DFT results

rhombohedral Cs2K2ZnBi2 in R-3m | r2SCAN meta-GGA | unit cell volume (hexagonal axes): 1043 Å³ | number of atoms in the cell: 21
LaPdGeN in P4/nmm | MACE-MPA-0 (machine-learned potential) | unit cell volume (Z = 2): 141.2 Å³
TiMoSTe3 in Cm | r2SCAN+rVV10 | unit cell volume: 296.1 Å³ | number of atoms in the cell: 12
SrCrC3I4 in C2/m | r2SCAN+rVV10 | unit cell volume: 1013 Å³ | number of atoms in the cell: 36
cubic Ca3Lu2Sn3O12 in Ia-3d | r2SCAN meta-GGA | unit cell volume: 2290 Å³ | number of formula units Z: 8
Ca2GaSi3 in Imm2 | r2SCAN meta-GGA | unit cell volume: 248.3 Å³ | number of atoms in the cell: 12
monoclinic HfMoSn2Se8 in C2/m | rVV10 (remark: not the ground state) | unit cell volume: 618.4 Å³ | number of formula units Z: 2
tetragonal CaZnPtGe2 in I-4m2 | DFT (PBEsol) | unit cell volume: 182.7 Å³ | number of atoms in the cell: 10
rhombohedral CuAl in R-3m | r2SCAN meta-GGA | unit cell volume (hexagonal axes): 79.91 Å³ | number of atoms in the cell: 6
zero-dimensional perovskite Cs4PbBr6 in R-3c | PET-OMat-S (machine-learned potential) | unit cell volume (hexagonal axes, Z = 6): 3019 Å³
Mo3Ru4Ti in I4/mmm | r2SCAN+rVV10+SOC | unit cell volume (16 atoms): 233.3 Å³ | volume per atom: 14.58 Å³
orthorhombic Zr4N in Cmmm | MACE-MPA-0 (machine-learned potential) | unit cell volume (Z = 2): 194.2 Å³
orthorhombic ZrCu2Ag3 in Imm2 | MACE-MPA-0 (machine-learned potential) | unit cell volume (Z = 2): 198.8 Å³
hcp Al in P63/mmc | HSE06 hybrid DFT | unit cell volume (2 atoms): 32.89 Å³
orthorhombic In2GaAlAs4 in Pmm2 | PET-MAD-S 1.6 (machine-learned potential) | unit cell volume: 204.3 Å³ | number of formula units Z: 1 | volume per atom: 25.53 Å³
Zn2GeSi2O8 in C2/m | r2SCAN meta-GGA | unit cell volume: 281.7 Å³ | number of formula units Z: 2
rhombohedral Cs4PrAc3O8 in R-3m | r2SCAN meta-GGA | unit cell volume (hexagonal axes, Z = 3): 1073 Å³ | volume per atom: 22.35 Å³
Ga2NP in R3m | PET-OMat-S (machine-learned potential) | unit cell volume (hexagonal axes): 193.6 Å³ | number of formula units Z: 3 | volume per atom: 16.13 Å³
monoclinic Cd2Pb2AsP2Sb in C2 | PET-OMat-S (machine-learned potential) | unit cell volume: 495.8 Å³ | number of atoms in the cell: 16 | volume per atom: 30.99 Å³
monoclinic LaCN2Cl in P21/m | SevenNet-0 (machine-learned potential) | unit cell volume: 162.5 Å³ | number of formula units Z: 2 | volume per atom: 16.25 Å³
orthorhombic LaMg6In6 in Immm | r2SCAN meta-GGA | unit cell volume (Z = 2): 626.9 Å³
InLi7O4 in Pmmm | DFT (PBEsol) | unit cell volume (12 atoms): 133.0 Å³
triclinic Sr4MgZnAl2In4 in P1 | HISS | unit cell volume (12 atoms): 335.7 Å³
KFe4Sb12 skutterudite | r2SCAN meta-GGA | unit cell volume (Z = 2): 792.2 Å³
Pd2Ge2TeSe in P21 | PET-OMat-S (machine-learned potential) | unit cell volume: 245.3 Å³ | number of atoms in the cell: 12
tetragonal YNi2P2 in P4/nmm | DFT (PBEsol) | unit cell volume (10 atoms): 138.7 Å³ | volume per atom: 13.87 Å³
Fe8Al in I4/mmm | r2SCAN meta-GGA | unit cell volume (Z = 2): 214.2 Å³
rhombohedral Nb2Mn3Co in R-3m | SevenNet-0 (machine-learned potential) | unit cell volume (hexagonal axes): 237.2 Å³ | number of atoms in the cell: 18
trigonal Ba2SrZr2TiO9 in P-3m1 | HSE06 hybrid DFT | unit cell volume: 206.5 Å³ | number of formula units Z: 1
cubic SrCaTi2O6 in Fm-3m | DFT (PBEsol) | unit cell volume: 461.1 Å³ | number of atoms in the cell: 40
YScN2 in P3m1 | DFT (PBEsol) | unit cell volume: 152.7 Å³ | number of formula units Z: 3
tetragonal Hg2ZnSe2Te in I-4m2 | GAM | unit cell volume (12 atoms): 384.4 Å³